{"compound": "LaAuCuGa2", "space_group": "P4/nmm", "method": "SevenNet-l3i5 (machine-learned potential)", "unit-cell volume [Å³]": 199.7, "number of formula units Z": 2}
{"compound": "SrIrFeGe₂", "space_group": "I-4m2", "method": "DFT-PBEsol", "volume of the conventional unit cell (10 atoms) [Å³]": 179.4}
{"compound": "Cs₂SiP₂", "space_group": "Ibam", "method": "DFT-PBE", "volume of the unit cell (Z = 4) [Å³]": 686.4}
{"compound": "GaAlN2", "space_group": "P3m1", "method": "DFT-PBEsol", "unit cell volume [Å³]": 131.0, "number of formula units Z": 3, "volume per atom [Å³]": 10.92}
{"compound": "GaTeI", "space_group": "Pnnm", "method": "r2SCANh", "cell volume (Z = 4) [Å³]": 454.6}
{"compound": "Nb₅VSn₂", "space_group": "P-4m2", "method": "DFT-r2SCAN", "unit cell volume [Å³]": 146.1, "number of atoms in the cell": 8}
{"compound": "InZnBi", "space_group": "Cm", "method": "DFT-r2SCAN", "remark": "doubtful: it relaxed to a cell whose proportions differ from the given one's by over 8%", "volume of the unit cell (Z = 4) [Å³]": 309.6}
{"compound": "dipotassium oxide (K₂O)", "space_group": "P-62m", "method": "r2SCAN+rVV10", "unit-cell volume (Z = 3) [Å³]": 171.2}
{"compound": "K₂TiOS₂", "space_group": "C2/c", "method": "r2SCAN+rVV10", "unit cell volume [Å³]": 530.9, "number of formula units Z": 4, "volume per atom [Å³]": 22.12}
{"compound": "K2EuSiSe5", "space_group": "P21/c", "method": "BEEF-vdW", "cell volume [Å³]": 1088, "number of formula units Z": 4}
{"compound": "Hf₅Ru₄Co", "space_group": "P4/mmm", "method": "DFT-r2SCAN", "cell volume V [Å³]": 164.8, "number of atoms in the cell": 10}
{"compound": "HgCdTe₂", "space_group": "I-42d", "method": "MACE-MPA-0 (machine-learned potential)", "conventional cell volume [Å³]": 590.1, "number of atoms in the cell": 16, "volume per atom [Å³]": 36.88}